DFT results

crystal & space group & case & theory & remark & result \\
\hline
stannite Cu2CdGeS4 & - & mobile electrons & HSE06 with spin–orbit coupling & - & highest power factor normalised by the relaxation time at 600 K with a Seebeck coefficient of magnitude no less than 100 microvolts per K 4.6 ×10¹⁰ W/(m K² s); highest power factor normalised by the relaxation time at 900 K with a Seebeck coefficient of magnitude no less than 100 microvolts per K 9.7 ×10¹⁰ W/(m K² s) \\
orthorhombic Ga2Te5 & Cmc2_1, No. 36 & mobile electrons & r2SCAN with spin–orbit coupling & The undoped crystal's own electrons and holes change the coefficient by 10 μV/K or more up to 10¹⁹ per cm³ at 900 K, and the second set's often at heavier doping and lower temperature too. Those values hang on the gap, and on giving electrons and holes the same relaxation time. r2SCAN usually makes a gap too narrow & peak relaxation-time-normalized power factor at room temperature 15 ×10¹⁰ W/(m K² s); peak relaxation-time-normalized power factor at 600 K 26 ×10¹⁰ W/(m K² s); peak relaxation-time-normalized power factor at 900 K 32 ×10¹⁰ W/(m K² s) \\
monoclinic C7H2Ag2O6 & C2/c, No. 15 & mobile electrons & r2SCAN with spin–orbit coupling & The electrons are so heavy that they may hop rather than move in bands, which the calculation assumes & peak relaxation-time-normalized power factor at room temperature 9.8 ×10¹⁰ W/(m K² s); peak relaxation-time-normalized power factor at 600 K 9.4 ×10¹⁰ W/(m K² s) \\
Rb2Se3 & Cmc21 & holes & HSE06 with spin–orbit coupling & - & peak relaxation-time-normalized power factor at room temperature 8.4 ×10¹⁰ W/(m K² s); peak relaxation-time-normalized power factor at 600 K 11 ×10¹⁰ W/(m K² s); peak relaxation-time-normalized power factor at 900 K 11 ×10¹⁰ W/(m K² s) \\
monoclinic In4SiS4 & Cc, No. 9 & holes & HSE06 with spin–orbit coupling & - & peak relaxation-time-normalized power factor at room temperature 10 ×10¹⁰ W/(m K² s); peak relaxation-time-normalized power factor at 600 K 20 ×10¹⁰ W/(m K² s); peak relaxation-time-normalized power factor at 900 K 27 ×10¹⁰ W/(m K² s) \\
SrIn2P2 & R-3m & holes & HSE06 with spin–orbit coupling & - & peak relaxation-time-normalized power factor at room temperature 3.2 ×10¹⁰ W/(m K² s); peak relaxation-time-normalized power factor at 600 K 8.3 ×10¹⁰ W/(m K² s); peak relaxation-time-normalized power factor at 900 K 15 ×10¹⁰ W/(m K² s) \\
monoclinic InSbS & Cm, No. 8 & holes & HSE06 with spin–orbit coupling & - & peak relaxation-time-normalized power factor at room temperature 8.5 ×10¹⁰ W/(m K² s); peak relaxation-time-normalized power factor at 600 K 18 ×10¹⁰ W/(m K² s); peak relaxation-time-normalized power factor at 900 K 30 ×10¹⁰ W/(m K² s) \\
tetragonal MgCdSn2As4 & I-4, No. 82 & mobile electrons & r2SCAN with spin–orbit coupling & The undoped crystal's own electrons and holes change the coefficient by 10 μV/K or more up to 10¹⁸ per cm³ at 900 K, and the second set's often at heavier doping and lower temperature too. Those values hang on the gap, and on giving electrons and holes the same relaxation time. r2SCAN usually makes a gap too narrow. HSE06 gives these bands a gap of 0.80 eV & highest power factor normalised by the relaxation time at 900 K with a Seebeck coefficient of magnitude no less than 100 microvolts per K 4.6 ×10¹⁰ W/(m K² s) \\
InMo3Se3 & P63/m & electrons & HSE06 with spin–orbit coupling & - & peak relaxation-time-normalized power factor at 600 K 6.3 ×10¹⁰ W/(m K² s); peak relaxation-time-normalized power factor at 900 K 5.9 ×10¹⁰ W/(m K² s) \\
cubic Cu2O & Fd-3m, No. 227 & mobile electrons & r2SCAN with spin–orbit coupling & The undoped crystal's own electrons and holes change the coefficient by 10 μV/K or more up to 10¹⁸ per cm³ at 900 K, and the second set's often at heavier doping and lower temperature too. Those values hang on the gap, and on giving electrons and holes the same relaxation time. r2SCAN usually makes a gap too narrow. HSE06 gives these bands a gap of 2.55 eV & peak relaxation-time-normalized power factor at room temperature 4.3 ×10¹⁰ W/(m K² s); peak relaxation-time-normalized power factor at 600 K 12 ×10¹⁰ W/(m K² s); peak relaxation-time-normalized power factor at 900 K 22 ×10¹⁰ W/(m K² s) \\
trigonal Na2PtF6 & P321, No. 150 & holes & HSE06 with spin–orbit coupling & The holes are so heavy that they may hop rather than move in bands, which the calculation assumes & peak relaxation-time-normalized power factor at 600 K 0.076 ×10¹⁰ W/(m K² s) \\
triclinic Cu2InAlSe3S & P1, No. 1 & holes & r2SCAN with spin–orbit coupling & The undoped crystal's own electrons and holes change the coefficient by 10 μV/K or more up to 10¹⁹ per cm³ at 900 K, and the second set's often at heavier doping and lower temperature too. Those values hang on the gap, and on giving electrons and holes the same relaxation time. r2SCAN usually makes a gap too narrow. HSE06 gives these bands a gap of 1.55 eV & highest power factor normalised by the relaxation time at room temperature with a Seebeck coefficient of magnitude no less than 100 microvolts per K 17 ×10¹⁰ W/(m K² s) \\
Li4UO5 & I4/m & electrons & HSE06 with spin–orbit coupling & The electrons are so heavy that they may hop rather than move in bands, which the calculation assumes & peak relaxation-time-normalized power factor at room temperature 8.0 ×10¹⁰ W/(m K² s); peak relaxation-time-normalized power factor at 600 K 6.6 ×10¹⁰ W/(m K² s); peak relaxation-time-normalized power factor at 900 K 7.4 ×10¹⁰ W/(m K² s) \\
Y3ScO6 & Ia-3 & electrons & HSE06 with spin–orbit coupling & - & peak relaxation-time-normalized power factor at room temperature 3.2 ×10¹⁰ W/(m K² s); peak relaxation-time-normalized power factor at 600 K 8.4 ×10¹⁰ W/(m K² s); peak relaxation-time-normalized power factor at 900 K 14 ×10¹⁰ W/(m K² s) \\
rhombohedral SnS2 & R-3m, No. 166 & mobile electrons & HSE06 with spin–orbit coupling & - & peak relaxation-time-normalized power factor at room temperature 15 ×10¹⁰ W/(m K² s); peak relaxation-time-normalized power factor at 600 K 33 ×10¹⁰ W/(m K² s); peak relaxation-time-normalized power factor at 900 K 52 ×10¹⁰ W/(m K² s) \\
triclinic SrSi7P10 & P1, No. 1 & mobile electrons & r2SCAN with spin–orbit coupling & The undoped crystal's own electrons and holes change the coefficient by 10 μV/K or more up to 10¹⁸ per cm³ at 900 K, and the second set's often at heavier doping and lower temperature too. Those values hang on the gap, and on giving electrons and holes the same relaxation time. r2SCAN usually makes a gap too narrow. HSE06 gives these bands a gap of 1.36 eV & highest power factor normalised by the relaxation time at room temperature with a Seebeck coefficient of magnitude no less than 100 microvolts per K 8.4 ×10¹⁰ W/(m K² s) \\
orthorhombic BiGaS3 & Ama2, No. 40 & mobile electrons & HSE06 with spin–orbit coupling & - & peak relaxation-time-normalized power factor at room temperature 4.9 ×10¹⁰ W/(m K² s); peak relaxation-time-normalized power factor at 600 K 11 ×10¹⁰ W/(m K² s); peak relaxation-time-normalized power factor at 900 K 17 ×10¹⁰ W/(m K² s) \\
triclinic La2Ti3O9 & P-1, No. 2 & holes & r2SCAN with spin–orbit coupling & - & peak relaxation-time-normalized power factor at room temperature 7.6 ×10¹⁰ W/(m K² s); peak relaxation-time-normalized power factor at 600 K 9.6 ×10¹⁰ W/(m K² s); peak relaxation-time-normalized power factor at 900 K 11 ×10¹⁰ W/(m K² s) \\
monoclinic Bi2(SeO3)3 & P2_1/c, No. 14 & holes & HSE06 & The holes are so heavy that they may hop rather than move in bands, which the calculation assumes & peak relaxation-time-normalized power factor at room temperature 4.1 ×10¹⁰ W/(m K² s); peak relaxation-time-normalized power factor at 600 K 4.5 ×10¹⁰ W/(m K² s) \\
trigonal Sr3Sc2TeO9 & P-3m1, No. 164 & holes & r2SCAN with spin–orbit coupling & - & peak relaxation-time-normalized power factor at room temperature 21 ×10¹⁰ W/(m K² s); peak relaxation-time-normalized power factor at 600 K 44 ×10¹⁰ W/(m K² s); peak relaxation-time-normalized power factor at 900 K 57 ×10¹⁰ W/(m K² s) \\
orthorhombic TiSnS3 & Pnma, No. 62 & mobile electrons & HSE06 with spin–orbit coupling & - & peak relaxation-time-normalized power factor at room temperature 14 ×10¹⁰ W/(m K² s); peak relaxation-time-normalized power factor at 600 K 31 ×10¹⁰ W/(m K² s); peak relaxation-time-normalized power factor at 900 K 48 ×10¹⁰ W/(m K² s) \\
orthorhombic MgCd2S3 & Imm2, No. 44 & mobile electrons & r2SCAN with spin–orbit coupling & - & peak relaxation-time-normalized power factor at room temperature 1.9 ×10¹⁰ W/(m K² s); peak relaxation-time-normalized power factor at 600 K 5.1 ×10¹⁰ W/(m K² s); peak relaxation-time-normalized power factor at 900 K 9.2 ×10¹⁰ W/(m K² s) \\
Ag2TiTeO6 & R3 & electrons & r2SCAN with spin–orbit coupling & - & highest power factor normalised by the relaxation time at room temperature with a Seebeck coefficient of magnitude no less than 100 microvolts per K 3.4 ×10¹⁰ W/(m K² s) \\
orthorhombic GeOF2 & Pnna, No. 52 & mobile electrons & HSE06 with spin–orbit coupling & - & peak relaxation-time-normalized power factor at room temperature 3.2 ×10¹⁰ W/(m K² s); peak relaxation-time-normalized power factor at 600 K 9.2 ×10¹⁰ W/(m K² s); peak relaxation-time-normalized power factor at 900 K 16 ×10¹⁰ W/(m K² s) \\
trigonal CaZrTeO6 & P-31c, No. 163 & mobile electrons & HSE06 with spin–orbit coupling & - & peak relaxation-time-normalized power factor at room temperature 8.7 ×10¹⁰ W/(m K² s); peak relaxation-time-normalized power factor at 600 K 18 ×10¹⁰ W/(m K² s); peak relaxation-time-normalized power factor at 900 K 24 ×10¹⁰ W/(m K² s) \\
tetragonal HfSnO4 & I4_1md, No. 109 & mobile electrons & r2SCAN with spin–orbit coupling & - & peak relaxation-time-normalized power factor at room temperature 2.5 ×10¹⁰ W/(m K² s); peak relaxation-time-normalized power factor at 600 K 6.8 ×10¹⁰ W/(m K² s); peak relaxation-time-normalized power factor at 900 K 12 ×10¹⁰ W/(m K² s) \\
GaS & R-3m & electrons & r2SCAN with spin–orbit coupling & - & highest power factor normalised by the relaxation time at room temperature with a Seebeck coefficient of magnitude no less than 100 microvolts per K 18 ×10¹⁰ W/(m K² s) \\
tetragonal CaCuTeF & P4/nmm, No. 129 & holes & HSE06 with spin–orbit coupling & - & highest power factor normalised by the relaxation time at room temperature with a Seebeck coefficient of magnitude no less than 100 microvolts per K 6.0 ×10¹⁰ W/(m K² s) \\
orthorhombic RbF·H2O & Pnma, No. 62 & mobile electrons & r2SCAN with spin–orbit coupling & - & peak relaxation-time-normalized power factor at room temperature 3.0 ×10¹⁰ W/(m K² s); peak relaxation-time-normalized power factor at 600 K 8.3 ×10¹⁰ W/(m K² s); peak relaxation-time-normalized power factor at 900 K 15 ×10¹⁰ W/(m K² s) \\
cubic Ni2Sc2O7 & Fd-3m, No. 227 & mobile electrons & r2SCAN+U with spin–orbit coupling & The undoped crystal's own electrons and holes change the coefficient by 10 μV/K or more up to 10¹⁹ per cm³ at 900 K, and the second set's often at heavier doping and lower temperature too. Those values hang on the gap, and on giving electrons and holes the same relaxation time. HSE06 gives these bands a gap of 1.99 eV & peak relaxation-time-normalized power factor at room temperature 8.2 ×10¹⁰ W/(m K² s); peak relaxation-time-normalized power factor at 600 K 20 ×10¹⁰ W/(m K² s); peak relaxation-time-normalized power factor at 900 K 33 ×10¹⁰ W/(m K² s) \\
Sc2SnTe4 & C2/m & electrons & HSE06 with spin–orbit coupling & - & highest power factor normalised by the relaxation time at room temperature with a Seebeck coefficient of magnitude no less than 100 microvolts per K 12 ×10¹⁰ W/(m K² s) \\
orthorhombic SrCuScSeS2 & Cmcm, No. 63 & holes & r2SCAN with spin–orbit coupling & The undoped crystal's own electrons and holes change the coefficient by 10 μV/K or more up to 10¹⁸ per cm³ at 900 K, and the second set's often at heavier doping and lower temperature too. Those values hang on the gap, and on giving electrons and holes the same relaxation time. r2SCAN usually makes a gap too narrow. HSE06 gives these bands a gap of 1.68 eV & highest power factor normalised by the relaxation time at room temperature with a Seebeck coefficient of magnitude no less than 100 microvolts per K 8.7 ×10¹⁰ W/(m K² s) \\